| formula | space group | method | energy gap Eg of the HSE06 starting point for one-shot GW [eV] |
|---|---|---|---|
| Ba2 Cu1 F6 | Cmce | DFT (HSE06) | 4.66 |